When P-6m2 WC(11-20) on P63/mmc BaAgSb(0001) is calculated with r2SCAN+rVV10 (remark: this method failed a lab check: work of separation), the work of separation is 1.04 J/m².
We ran DFT-r2SCAN on the (101̄0) CaSr₄Ba₇ surface (P3̄m1, trigonal) (17.5-Å-thick slab) and found that its surface energy is 0.4 J/m².
We ran DFT-r2SCAN on Ni5Cu2Sb (I4/mmm) and found that its field gradient Vzz (Cu) is 0.78 ×10²¹ V/m², its field gradient's asymmetry (Cu) is 0.00, its quadrupole coupling size (Cu) is 4.14 MHz, its highest NQR line (Cu) is 2.07 MHz, its field gradient Vzz (Sb) is -1.45 ×10²¹ V/m² and its field gradient's asymmetry (Sb) is 0.00.
When C15 Rh₂La is calculated with PBE0, the formation energy is -0.9 eV per atom.
We ran r2SCAN+rVV10 on vacancy-ordered double perovskite caesium hexachloroplatinate and found that its mean Bader charge (Cs) is 0.87 e, its mean Bader charge (Pt) is 1.07 e and its mean Bader charge (Cl) is -0.47 e.
When valence-band holes in InCu₄Sc (F4̄3m, cubic) is calculated with HSE06 + spin-orbit coupling, the Seebeck coefficient at 900 K (doping 1e+18 per cm³) is 33 μV/K, the Seebeck coefficient at 900 K (doping 1e+19 per cm³) is 35 μV/K, the Seebeck coefficient at 900 K (doping 1e+20 per cm³) is 51 μV/K and the Seebeck coefficient at 900 K (doping 1e+21 per cm³) is 120 μV/K.
When BiCuO2 (C2/m) is calculated with r2SCAN + spin-orbit coupling (remark: The undoped crystal's own electrons and holes change the coefficient by 10 μV/K or more up to 10¹⁹ per cm³ at 900 K, and the second set's often at heavier doping and lower temperature too. Those values, of which some even have their sign reversed, hang on the gap, and on giving electrons and holes the same relaxation time. r2SCAN usually makes a gap too narrow. HSE06 gives these bands a gap of 1.86 eV), the undoped Seebeck coefficient (600 K) is -651 μV/K and the undoped Seebeck coefficient (900 K) is -454 μV/K.
When amorphous Ge18Te52S30 is calculated with r2SCAN+rVV10 (remark: a learned potential made the glass; the alloy has partly unmixed), the harmonic heat capacity (100 K) is 0.193 J/(g K), the harmonic heat capacity (150 K) is 0.226 J/(g K), the harmonic heat capacity (200 K) is 0.245 J/(g K), the harmonic heat capacity (250 K) is 0.256 J/(g K), the harmonic heat capacity (300 K) is 0.262 J/(g K) and the harmonic heat capacity (400 K) is 0.269 J/(g K).
We ran DFT-r2SCAN on a complex of a vacancy on the N sublattice and Hf on the Al site in wurtzite aluminium nitride (P6₃mc, hexagonal) (remark: Hf_Al–v_N(+4) may not be converged; at or just beyond a band edge in HSE06) and found that its transition level above valence band (+4/+3) is -0.71 eV.
We ran DFT-HSE06 on the (110) surface of fergusonite LaNbO4 (C2/c) (14.6 Å film) and found that its surface ionization energy is 6.2 eV.
We ran HSE06+D3 on Mo₂SiSe₄S₂ (P3̄m1, trigonal) (temperature: 300) and found that its lattice thermal conductivity along c at 300 K by the Boltzmann equation in HSE06 is 1.60 W/(m K).
We ran r2SCAN shifted to the HSE06 gap on OsAg₃Cl₂F₆ (C2/m, monoclinic) and found that its calculated onset above band gap is 0.05 eV, its onset of direct absorption at 10 per μm is 2.21 eV, its direct absorption at 589 nm is 1.6 per μm and its efficiency of an ideal solar cell 0.5 μm thick by direct absorption is 17.8 %.
We ran DFT-PBEsol on Al₂GaAs₂Sb (Imm2, orthorhombic) and found that its volume is 25 Å³ per atom.
We ran r2SCAN+U on CrLaBaO₄ (I4mm, tetragonal) and found that its energy above hull is 6 meV/atom and its density is 6.59 g/cm³.
When the (101) face of CoGe (cobalt monogermanide) (Pnma, orthorhombic) (Ge termination above Ge and 2 Co) is calculated with DFT-r2SCAN, the surface energy is 1.8 J/m².
We ran DFT-r2SCAN on Ga₃CuK₂Se₆ (C2/c, monoclinic) and found that its formation energy is -1.0 eV per atom.
We ran DFT-r2SCAN on La3Si5 (P-62c) and found that its resistivity times mean free path along worst axis is 145 ×10⁻¹⁶ Ω m².
We ran DFT-r2SCAN on Ni₂Ca₅Sr₃S₁₂ (R32, rhombohedral) (ε_biax = -1.6% in the (112̄0) plane) and found that its calculated band gap is 0.5 eV.
We ran r2SCAN+rVV10 on CuNi₂Sr₂ (R3̄m, rhombohedral) and found that its exfoliation energy is 42.5 meV/Å², its exfoliation energy is 124 meV/atom, its exfoliation energy from a better stacking is 49.4 meV/Å², its layer states at Fermi level is 0.39 per eV per atom and its layer work function is 2.98 eV.
We ran r2SCAN with the gap of HSE06, with independent particles on RhAgO₂ (P6₃/mmc, hexagonal) and found that its film's extinction coefficient k at 248 nm is 1.38 and its film's refractive index n at 248 nm is 2.81.
We ran r2SCAN+rVV10 on In₂Te₂S (Imm2, orthorhombic) and found that its volume is 33 Å³ per atom.
When InY₃La₂ (Cmmm, orthorhombic) is calculated with DFT-r2SCAN, the bulk modulus is 36 GPa.
We ran r2SCAN with HSE06's shift on amorphous Hf68Sr32 oxide (remark: a learned potential made the glass) and found that its calculated Tauc gap is 5.507 eV and its refractive index at 633 nm is 1.964.
We ran DFT-r2SCAN on Ga₂PtSr (Cmcm, orthorhombic) and found that its formation energy is -0.8 eV per atom.
We ran r2SCAN+rVV10 with HSE06 band edges on O on Sb's site in AlSb (F-43m) (remark: further charges may be stable) and found that its transition level above valence band (+1/-1) is 0.63 eV and its transition level below conduction band (+1/-1) is 1.13 eV.
We ran r2SCAN+D4 on ZrPo₂Te₃ (Cmcm, orthorhombic) and found that its shear modulus is 10 GPa and its Young's modulus is 26 GPa.
We ran DFT-r2SCAN on berlinite (AlPO4) (P3121) and found that its shear modulus is 33.3 GPa, its Young's modulus is 74.8 GPa, its Poisson ratio is 0.12, its density is 2.61 g/cm³, its hydrostatic bulk modulus is 32.7 GPa and its universal anisotropy index is 0.87. In experiments on it, the shear modulus is 33.02 GPa (α-quartz type, 298 K, Hill average from single-crystal constants, ultrasonic pulse), the Poisson's ratio is 0.09 (α-quartz type, 298 K, Hill average from single-crystal constants, ultrasonic pulse), the density is 2.57 g/cm³ (printed as specific gravity) and the bulk modulus is 36 GPa (berlinite, single crystal, isothermal, K' assumed 4, diamond anvil cell XRD).
When PbBa₄SeBr₂ (P2/m, monoclinic) is calculated with DFT-HSE06, the calculated band gap is 0.0 eV.
When Ir₂₇Os₈Ta₅ (P6̄m2, hexagonal) is calculated with DFT-r2SCAN, the volume is 14 Å³ per atom.
We ran DFT-r2SCAN on Al₂Au₄La₃ (C2/m, monoclinic) and found that its states at the Fermi level per eV per atom of its element (La 5d) is 0.91, its states at the Fermi level per eV per atom of its element (La 4f) is 0.14, its states at the Fermi level per eV per atom of its element (Au 5d) is 0.077 and its states at the Fermi level per eV per atom of its element (Al 3p) is 0.83.
When In₂AgSbO₆ (R3, rhombohedral) is calculated with DFT-r2SCAN, the highest polar longitudinal frequency is 663 cm-1.
We ran DFT-r2SCAN on Sc₂La (P3̄m1, trigonal) and found that its colour CIELAB (L*) is 85, its colour CIELAB (a*) is 1, its colour CIELAB (b*) is 1 and its colour CIELAB (C*) is 1.